Computed values

Formula & Symmetry & Theory & Result \\
\hline
TaNbCN & P3m1, #156 & PBEsol & conventional cell volume (4 atoms) 44.33 Å³ \\
ilmenite-type NaMnCl$_{3}$ & - & r2SCAN+U+rVV10 & conventional cell volume (hexagonal axes, 30 atoms) 686.7 Å³ \\
Sr2Mg3O5 & Immm & r²SCAN & conventional cell volume (Z = 2) 258.1 Å³ \\
WNi12Ga3 & P4/mmm & r²SCAN & conventional cell volume (16 atoms) 179.2 Å³ \\